Calculated properties

Calculations on Ag on Ga's site in Ag2GaAlO4 (space group P-3m1) with r²SCAN with HSE06 band edges yield a (0/-) CTL above the VBM of 1.80 eV and a (0/-) CTL below the CBM of 0.63 eV.